First-principles data

crystal & symmetry & functional & result & observed \\
\hline
LaRuRhGa2 & I-4m2 & r2SCAN & electrical resistivity along the a axis at 300 K 58 micro-ohm cm; electrical resistivity along the c axis at 300 K 47 micro-ohm cm & - \\
Fe5Pt3 & Cmmm & PBEsol & electrical resistivity along the a axis at 300 K 6.3 micro-ohm cm; 300 K resistivity in the b direction 5.3 micro-ohm cm; electrical resistivity along the c axis at 300 K 5.2 micro-ohm cm & - \\
Fe3Co4Ge2 & P-3m1 & PBEsol & electrical resistivity along the a axis at 300 K 7.7 micro-ohm cm; electrical resistivity along the c axis at 300 K 13 micro-ohm cm & - \\
NiPtCuGa & Pmmm & PBEsol+SOC & electrical resistivity along the a axis at 300 K 10 micro-ohm cm; 300 K resistivity in the b direction 18 micro-ohm cm; electrical resistivity along the c axis at 300 K 13 micro-ohm cm & - \\
ScOsGe & P-62m & r2SCAN & electrical resistivity along the a axis at 300 K 600 micro-ohm cm; electrical resistivity along the c axis at 300 K 34 micro-ohm cm & - \\
Pt2Te3 & R-3m & r2SCAN & electrical resistivity along the a axis at 300 K 20 micro-ohm cm; electrical resistivity along the c axis at 300 K 76 micro-ohm cm & - \\
La2Ni4GeP3 & P-4m2 & r2SCAN & electrical resistivity along the a axis at 300 K 40 micro-ohm cm; electrical resistivity along the c axis at 300 K 72 micro-ohm cm & - \\
ScIr2In & P4/mmm & r2SCAN & electrical resistivity along the a axis at 300 K 12 micro-ohm cm; electrical resistivity along the c axis at 300 K 8.1 micro-ohm cm & - \\
CaMgAg & Pnma & r2SCAN & electrical resistivity along the a axis at 300 K 12 micro-ohm cm; 300 K resistivity in the b direction 10 micro-ohm cm; electrical resistivity along the c axis at 300 K 15 micro-ohm cm & - \\
Ta2Se & P4/nmm & r2SCAN & electrical resistivity along the a axis at 300 K 110 micro-ohm cm; electrical resistivity along the c axis at 300 K 360 micro-ohm cm & - \\
YNiIn & P-62m & r2SCAN & electrical resistivity along the a axis at 300 K 72 micro-ohm cm; electrical resistivity along the c axis at 300 K 28 micro-ohm cm & - \\
Ni2MnGa & I4/mmm & PBEsol & electrical resistivity along the a axis at 300 K 8.2 micro-ohm cm; electrical resistivity along the c axis at 300 K 6.2 micro-ohm cm & Ni2MnGa (phase not stated): resistivity = 70 μΩ cm (single crystal, commercial magnetic shape memory alloy, nominal composition) \\
VSiAs & P4/nmm & r2SCAN & electrical resistivity along the a axis at 300 K 25 micro-ohm cm; electrical resistivity along the c axis at 300 K 38 micro-ohm cm & - \\
Ta5Se2 & I4/mmm & PBEsol+SOC & electrical resistivity along the a axis at 300 K 31 micro-ohm cm; electrical resistivity along the c axis at 300 K 120 micro-ohm cm & - \\
Sc3NiC4 & Immm & r2SCAN & electrical resistivity along the a axis at 300 K 22 micro-ohm cm; 300 K resistivity in the b direction 34 micro-ohm cm; electrical resistivity along the c axis at 300 K 92 micro-ohm cm & - \\
LaPdGe2 & Cmcm & r2SCAN & electrical resistivity along the a axis at 300 K 23 micro-ohm cm; 300 K resistivity in the b direction 65 micro-ohm cm; electrical resistivity along the c axis at 300 K 24 micro-ohm cm & - \\
LaNiAg & Cmcm & r2SCAN & electrical resistivity along the a axis at 300 K 36 micro-ohm cm; 300 K resistivity in the b direction 51 micro-ohm cm; electrical resistivity along the c axis at 300 K 34 micro-ohm cm & - \\
NiIr2 & Immm & PBEsol+SOC & electrical resistivity along the a axis at 300 K 10 micro-ohm cm; 300 K resistivity in the b direction 13 micro-ohm cm; electrical resistivity along the c axis at 300 K 14 micro-ohm cm & - \\